First-principles data

CoBi<sub>2</sub>O<sub>6</sub> [P-31m] by GGA-PBEsol → formation energy -0.74 eV/atom
MgZn<sub>2</sub>Ge<sub>3</sub>As<sub>6</sub> [C2] by SevenNet-0 (machine-learned potential) → formation energy -0.20 eV/atom
Ge2W3O13 [P1] by r²SCAN → formation energy -2.07 eV/atom
V<sub>6</sub>SnSi [Pm-3] by r²SCAN → formation energy -0.28 eV/atom
RbMgCrF<sub>6</sub> [Imma] by r²SCAN+U → formation energy -3.37 eV/atom
MnFe<sub>2</sub>SiGe [Pm] by PET-OMat-S (machine-learned potential) → formation energy -0.19 eV/atom
Y4BeI5 [C2/m] by r²SCAN+rVV10 → formation energy -1.16 eV/atom
ScSe<sub>2</sub> [C2/m] by r²SCAN → formation energy -1.58 eV/atom
AlTi2C [Cmmm] by WC (remark: doubtful: it includes the strain energy of another functional's geometry) → formation energy -0.26 eV/atom
Ba(H<sub>2</sub>S)(SH)<sub>2</sub> [Pmc2<sub>1</sub>] by r²SCAN+rVV10 → formation energy -0.78 eV/atom
Sc3Ni4Zn4 [Immm] by r²SCAN → formation energy -0.36 eV/atom
Ag<sub>7</sub>Cu<sub>2</sub> [C2/m] by r²SCAN → formation energy 0.05 eV/atom
Zr<sub>5</sub>AlPb<sub>3</sub> [P6<sub>3</sub>/mcm] by r²SCAN → formation energy -0.45 eV/atom
La2Al17 [R-3m] by r²SCAN → formation energy -0.18 eV/atom
In<sub>3</sub>Ga<sub>3</sub>Sb<sub>2</sub>As<sub>4</sub> [P3m1] by vdW-DF2 → formation energy -0.16 eV/atom
Sr<sub>2</sub>MgCu<sub>3</sub>Ga<sub>4</sub> [P-4m2] by r²SCAN → formation energy -0.30 eV/atom
CeRh<sub>3</sub> [Pm-3m] by GGA-PBE → formation energy -0.61 eV/atom
Sc4CoNi3 [P4/mmm] by r²SCAN → formation energy -0.43 eV/atom
MgZrIrMn [F-43m] by PET-OMat-S (machine-learned potential) → formation energy -0.34 eV/atom
PdNiIn<sub>2</sub> [P3m1] by PET-OMat-S (machine-learned potential) → formation energy 0.06 eV/atom
Sc3O2S2 [R-3m] by r²SCAN → formation energy -2.97 eV/atom
RbHgAsCl<sub>6</sub> [P312] by r²SCAN+rVV10 → formation energy -1.14 eV/atom
Fe<sub>2</sub>GeAs [P2<sub>1</sub>/c] by r²SCAN → formation energy -0.02 eV/atom
Ti<sub>6</sub>Fe<sub>5</sub>Ni [Cmmm] by r²SCAN → formation energy -0.24 eV/atom
VO [P4/nmm] by OFR2 → formation energy -1.79 eV/atom; vs experiment: VO (face-centred cubic, NaCl type, Fm-3m): formation enthalpy -432 kJ/mol, or -2.24 eV/atom (298 K)
Pb<sub>6</sub>SSe<sub>2</sub>Te<sub>3</sub> [C2/m] by r²SCAN → formation energy -0.58 eV/atom
CrNb<sub>4</sub>S<sub>8</sub> [P6<sub>3</sub>/mmc] by r²SCAN → formation energy -1.31 eV/atom
copper aluminium diselenide [P4<sub>2</sub>/m] by PET-OMAD-S (machine-learned potential) → formation energy -0.47 eV/atom
CaIrH<sub>3</sub> [Cmcm] by r²SCAN → formation energy -0.50 eV/atom
Cs<sub>2</sub>Cu<sub>2</sub>ZrS<sub>4</sub> [C222] by r²SCAN+rVV10 → formation energy -1.27 eV/atom
BaNdSn2S6 [Pmc21] by r²SCAN → formation energy -1.40 eV/atom
AlRe<sub>2</sub>O<sub>6</sub> [P4<sub>2</sub>/mnm] by r²SCAN → formation energy -2.11 eV/atom